First-principles data

With PBEsol, we obtain for Cd1 Li2 S4 Sn1 in Pmn2_1 a unit-cell volume of 357.5 Å³ and a number of formula units Z of 2.
With r2SCAN, we obtain for Au1 La2 Li1 O2 Te2 in P-4m2 a unit-cell volume (8 atoms) of 173.7 Å³.